- CaBiS2Br [C2/m]: r²SCAN unit cell volume 552.2 Å³, number of atoms in the cell 20
- La2V2O9 [C2/m]: SevenNet-l3i5 (machine-learned potential) unit cell volume 355.2 Å³, number of formula units Z 2
- FeCo6Rh [Amm2]: r²SCAN unit cell volume 183.8 Å³, number of atoms in the cell 16
- Sr2ZnTeO6 [P2_1/c]: r²SCAN unit cell volume 251.6 Å³, number of formula units Z 2, volume per atom 12.58 Å³
- AgIn2 [Fm-3m]: LAK unit cell volume (Z = 4) 323.1 Å³
- ScTeSe [P-1]: r²SCAN unit cell volume (Z = 2) 157.3 Å³
- TaMnIrTl [F-43m]: HISS unit cell volume (16 atoms) 251.5 Å³, volume per atom 15.72 Å³
- Ga3BN3P [P3m1]: r²SCAN unit cell volume (8 atoms) 92.66 Å³
- Rb5O2F [Cmcm]: r²SCAN unit cell volume 1020 Å³, number of formula units Z 4, volume per atom 31.88 Å³
- HfCo6Ga6 [Immm]: r²SCAN unit cell volume (Z = 2) 345.0 Å³
- La3CoSi3 [P-1]: r²SCAN unit cell volume (14 atoms) 325.5 Å³
- CaSc3O5 [Cmcm]: r²SCAN unit cell volume (Z = 4) 423.4 Å³
- Na2ZrBr6 [P-31m]: rev-vdW-DF2 unit cell volume (Z = 1) 269.2 Å³
- BaSnF4 [R-3m]: PBEsol unit cell volume (hexagonal axes, 18 atoms) 320.4 Å³
- YCuIn5 [P4/mmm]: HSE06 unit cell volume 163.5 Å³, number of formula units Z 1
- Hf3PdCoCuAl3 [P-6]: r²SCAN unit cell volume (Z = 1) 144.9 Å³
- wurtzite CdS [P6_3mc]: r²SCAN unit cell volume (4 atoms) 101.6 Å³
- Ga6N5P [Cm]: PBEsol+D3 unit cell volume (24 atoms) 303.3 Å³, volume per atom 12.64 Å³
- K5AuCl4 [C2/m]: PET-OMAD-S+D3(BJ) (machine-learned potential) unit cell volume (20 atoms) 592.6 Å³
- tetragonal CsO2: PBE unit cell volume 146.4 Å³, number of atoms in the cell 6
- ZrTi3Mn2 [P4/mmm]: BEEF-vdW unit cell volume 93.37 Å³, number of formula units Z 1, volume per atom 15.56 Å³
- BaTiAs2O8 [P-3m1]: r²SCAN+rVV10 unit cell volume 180.7 Å³, number of atoms in the cell 12
- MnCr2O4 [Fd-3m]: r²SCAN+U unit cell volume 603.7 Å³, number of formula units Z 8
- Mg2HfAu2Ga2 [R-3m]: PBEsol unit cell volume (hexagonal axes) 387.3 Å³, number of atoms in the cell 21
- La6CoPd2 [P2_1/c]: r²SCAN unit cell volume 548.8 Å³, number of atoms in the cell 18, volume per atom 30.49 Å³
- PdAu4Al [Amm2]: PBEsol unit cell volume 193.4 Å³, number of formula units Z 2
- Cu2MnSiSSe3 [Cm]: PBEsol unit cell volume (16 atoms) 324.4 Å³
- Cd2ZnS2Se [P3m1]: PET-OMAD-S (machine-learned potential) unit cell volume (Z = 1) 143.5 Å³, volume per atom 23.91 Å³
- chalcopyrite CuGaTe2 [I-42d]: HSE06 unit cell volume 442.1 Å³, number of formula units Z 4
- Ag2SeS3Ta2O14 [Pm]: MACE-MPA-0+D3(BJ) (machine-learned potential) unit cell volume (Z = 1) 317.8 Å³
- HfNb5CN5 [P4mm]: PBEsol unit cell volume 129.0 Å³, number of atoms in the cell 12, volume per atom 10.75 Å³
- Ba3Ga4O9 [P-1]: HSE06 unit cell volume (32 atoms) 537.9 Å³